{"formula": "W6Mo", "sg": "I4/mmm", "case": "(101) surface, 9.4 Å film", "xc": "WC", "work function [eV]": 3.6}
{"formula": "Ni₃Pt₄W₂", "case": "(100) thin film, ~8 Å thick, indexed on the ordered crystal's axes", "xc": "HSE03", "work function [eV]": 4.2}
{"formula": "LaIn3", "sg": "Pm-3m", "case": "(111) surface, ending in LaIn3 over LaIn3", "xc": "DFT-r2SCAN", "work function [eV]": 3.6}
{"formula": "D019 Co₃W", "case": "(10-10) facet, outermost layer 2 Co, subsurface WCo", "xc": "DFT-r2SCAN", "work function [eV]": 4.7}
{"formula": "AlPt₈", "sg": "I4/mmm, no. 139", "case": "(100) facet, film thickness 8.3 Å", "xc": "SG4", "work function [eV]": 5.1}
{"formula": "AuScSi", "sg": "P-6m2, no. 187", "case": "(0001) facet, outermost layer Sc, subsurface Au", "xc": "DFT-r2SCAN", "work function [eV]": 3.1}
{"formula": "La2YO3", "sg": "P-3m1", "case": "(10-12) surface", "xc": "r2SCAN+rVV10", "work function [eV]": 2.7}
{"formula": "Bi₂La₃Ca₃Te₄", "sg": "P-3m1, no. 164", "case": "(01-13) facet", "xc": "r2SCAN+rVV10", "work function [eV]": 2.9}
{"formula": "Ti₂ZrN₄", "sg": "Cmcm, no. 63", "case": "(100) facet, outermost layer Ti2ZrN4, subsurface Ti2ZrN4", "xc": "DFT-r2SCAN", "work function [eV]": 5.1}
{"formula": "OsLaRb₂O₆", "sg": "Fm-3m, no. 225", "case": "(110) facet, film thickness 6.0 Å", "xc": "optB88-vdW", "work function [eV]": 3.4}
{"formula": "Pd₃PtW₂", "sg": "Pmm2, no. 25", "case": "(110) facet, film thickness 9.0 Å", "xc": "DFT-HSE06", "work function [eV]": 5.1}
{"formula": "Sc4ZrAu5", "sg": "C2/m", "case": "(100) surface", "xc": "DFT-r2SCAN", "work function [eV]": 3.5}
{"formula": "Ag₂Ca₃Ba₂", "sg": "C2/m, no. 12", "case": "(110) facet, film thickness 12.6 Å", "xc": "DFT-r2SCAN", "work function [eV]": 2.5}
{"formula": "Mg₂B₂₅", "sg": "P-4n2, no. 118", "case": "(100) facet, outermost layer Mg₂B, subsurface 2 B", "xc": "DFT-r2SCAN", "work function [eV]": 3.5}
{"formula": "Ga₂Ti₆As", "sg": "P-62m, no. 189", "case": "(10-10) facet, film thickness 6.0 Å", "xc": "AM05", "work function [eV]": 3.6}
{"formula": "Ga₃Dy", "sg": "Pm-3m, no. 221", "case": "(210) facet", "xc": "DFT-r2SCAN", "work function [eV]": 3.3}